According to r2SCAN, Y3InN in Cmcm has a bulk elastic modulus of 81 GPa.
At the r2SCAN, Reuss's bound, as under hydrostatic pressure level, Cs2HgCl4 in Pnma shows a bulk elastic modulus of 9 GPa.
According to r2SCAN+rVV10, Ga1 Mg2 N4 Sb1 in Pmn21, #31 has a bulk elastic modulus of 146 GPa.
According to r2SCAN, Pd6 Pt1 V2 in C2/m, #12 has a bulk elastic modulus of 187 GPa.
At the r2SCAN level, FePd4Ag in Pmmm shows a bulk elastic modulus of 164 GPa.
According to r2SCAN, YRh2B2 in I4/mmm has a bulk elastic modulus of 128 GPa.
At the r2SCAN+rVV10 level, Os1 Sb1 Te1 in P21/c, #14 shows a bulk elastic modulus of 137 GPa.
At the r2SCAN level, ScRhIr6 in Fm-3m shows a bulk elastic modulus of 309 GPa.